Computed values

HfTaSnC in P-3m1 / r2SCAN / worst-axis resistivity scaling figure of merit ρ0 × λ: 47.0 ×10⁻¹⁶ Ω m²
TlMn3Br8 in R-3m / HSE06 / computed band gap Eg: 0.00 eV
In7SnPb in P312 / LDA (VWN) / computed band gap Eg: 0.00 eV
CaAg4P2 in Cmmm, 10 GPa / r2SCAN (remark: without LO-TO splitting) / highest-frequency Γ mode without LO–TO splitting: 479 cm-1
CsDyCdTe3 in Cmcm / r²SCAN+rVV10 shifted to the HSE06 gap / refractive index along the a axis at 589 nm: 2.91 / index of refraction along b at a wavelength of 589 nm: 2.64 / nc(589 nm): 2.89
PuRh2Au in P4/mmm / r2SCAN / spectral reflectance R(λ) at 450 nm: 56 % / spectral reflectance R(λ) at 550 nm: 50 % / spectral reflectance R(λ) at 633 nm: 47 % / spectral reflectance R(λ) at 650 nm: 47 %
V4Fe5Ge in P4/mmm / PBEsol / density of states N(E) averaged over approximately EF ± 0.2 eV: 1.142 states/eV per atom / spin polarisation of the electronic states near the Fermi level: 62.52 % / maximum local spin moment: 0.970 μ_B / spin-orbit-induced magnetic anisotropy energy (positive for an easy axis): 0.003 meV atom⁻¹ / Ku: 0.039 MJ/m³ / orbital contribution to the magnetic moment of the most magnetic element: 0.007 μ_B
Tl(0001) in contact with LiTaO3(10−10) (lithium niobate structure) / r²SCAN+rVV10 / interfacial distance: 2.03 angstrom
GeO2 in Pbca / r2SCAN / enthalpy of formation: -1.80 eV atom⁻¹ [lab value: GeO2 (phase not stated): formation enthalpy = -131.7 kcal/mol (298 K)]
In4Ga2Te3Se3 in Cm / rVV10 / volume: 32.0 Å^3/atom
Y2Bi4S9 in P-3c1 / r²SCAN+rVV10 / electron effective mass for density of states calculations: 3.8 mₑ / effective density of states at the conduction band edge at 300 K: 1.8e+20 cm⁻³ / splitting between the lowest and second-lowest conduction bands: 0.00 eV / hole mass: 0.43 mₑ / mh* (DOS): 0.41 mₑ / effective valence band density of states (300 K): 6.5e+18 cm⁻³
Ru in R-3m, (11-20) surface, 6.7 Å film / EAM (force field) / surface energy: 3.03 J/m²
Fe4Ir in I4/m, ε_[110] = +2%, uniaxial / r2SCAN / wavenumber of the lowest-lying optical phonon at the Brillouin zone centre (negative if imaginary): 160.6 cm-1
SrAg2GeSe4 in I222 / HSE06 / enthalpy of formation: -0.79 eV atom⁻¹
Ru5Si3 in P4/mmm / r2SCAN / ρ_calc: 9.62 g/cm^3 / energy relative to the most stable decomposition products: 51 meV atom⁻¹ / crystal binding energy relative to isolated atoms: 6.13 eV atom⁻¹ / total DOS at the Fermi energy: 0.69 per eV per atom
Nb(100) contact to ML InSe / r²SCAN+rVV10 (remark: the sheet didn't stay whole) / unrelaxed separation energy per unit area: 4.71 J/m² / contact work function: 3.62 eV / change in vacuum level upon adsorption of the 2D material: 1.49 eV
K4UNb3O12 in Im-3m / r²SCAN+U / ΔE_hull: 33 meV atom⁻¹ / ρ_calc: 5.30 g/cm^3
Cd4SiSe6 in Cc / r²SCAN+rVV10 / electron effective mass for density of states calculations: 0.16 mₑ / effective density of states at the conduction band edge at 300 K: 1.5e+18 cm⁻³ / splitting between the lowest and second-lowest conduction bands: 1.33 eV / hole mass: 1.1 mₑ / mh* (DOS): 1.3 mₑ / effective valence band density of states (300 K): 3.6e+19 cm⁻³
Hf5Si3/Ga2AsP(110) contact / r2SCAN / interfacial energy per unit area (γ_int): 0.79 J/m²
WMoFeB2 in Imm2 / r2SCAN / N(EF): 0.39 per eV per atom
NaSb2F7·H2O in P21/c / r2SCAN / r2SCAN band gap before spin-orbit correction: 5.06 eV
Cu2P3O10 in P21/m / r2SCAN / mean Bader effective charge QB of Cu: 1.49 e / mean Bader effective charge QB of P: 3.89 e / mean Bader effective charge QB of O: -1.46 e
C8H8INO4S in P-1 / r²SCAN+rVV10 / electron effective mass for density of states calculations: 8.9 mₑ / effective density of states at the conduction band edge at 300 K: 6.6e+20 cm⁻³ / splitting between the lowest and second-lowest conduction bands: 0.07 eV / mh* (DOS): 18 mₑ / effective valence band density of states (300 K): 1.8e+21 cm⁻³ / E(VB) − E(VB−1): 0.09 eV
LiBeP in P4/nmm, bands: hse06, direction: fastest, kelvin: 300, field: 100, length: 50, screening: 0.0171 / ensemble Monte Carlo (on r²SCAN's valleys corrected by HSE06, with an input set by hand) (remark: with an input chosen by hand) / maximum of the electron velocity–field curve: 1.668 10⁷ cm/s / field E at which electron vd reaches 90% of v_max: 27 kV/cm / electric field at peak electron drift velocity: 42 kV/cm / electron drift velocity reduction from E_peak to 2E_peak: 23 % / electron drift velocity at 100 kV/cm: 1.17 10⁷ cm/s / average energy per electron in an electric field of 100 kV/cm: 0.371 eV